DFT results

formula & symmetry & case & method & remark & result \\
\hline
AgCuVO4 & Pnma & - & r2SCAN+U & - & average net Bader charge per Ag atom 0.71 e; average net Bader charge per Cu atom 1.30 e; average net Bader charge per V atom 2.25 e; average net Bader charge per O atom -1.06 e \\
MgCN2 & R-3m & at 300 K & r2SCAN & - & volumetric specific heat at constant volume 2.45 MJ/(m³ K) \\
YPdAl2 & Cmcm & (001) surface, ending in Al over YPd & r2SCAN & - & isotropic surface stress f (tensile positive) 1.2 N/m \\
Ba2PtCu & R3m & - & r2SCAN & - & density of states within about 0.4 eV of the Fermi energy 0.699 states/eV per atom \\
Sc4PtCu2Zn & R-3m & - & r2SCAN & - & zz component of the Cu electric-field-gradient tensor in its principal axis system 0.50 ×10²¹ V/m²; asymmetry parameter η of the Cu EFG tensor 0.00; modulus of the copper nuclear quadrupole coupling e²Qq/h 2.66 MHz; highest pure quadrupole resonance frequency of copper 1.33 MHz; zz component of the Zn electric-field-gradient tensor in its principal axis system -1.35 ×10²¹ V/m²; asymmetry parameter η of the Zn EFG tensor 0.00 \\
chalcopyrite CuGaSe2 & I-42d & - & r2SCAN & doubtful: two programs disagree under PBEsol & phonon thermal conductivity along the c-axis at 300 K 9.353 W/m·K \\
Ni3Zn & I4/mmm & - & optB86b-vdW & doubtful: the average over energy may be far from the value at the Fermi level itself, and can even change the other way & density of states within about 0.2 eV of the Fermi energy 1.235 states/eV per atom \\
P63/mmc AuSn(10-11) on Fm-3m SrSe(100) & - & - & r2SCAN+rVV10 with HSE06 band edges & this method failed a lab check: a barrier's change between two metals on one substrate & barrier height Φ_Bn 1.37 eV; barrier height Φ_Bp 1.57 eV \\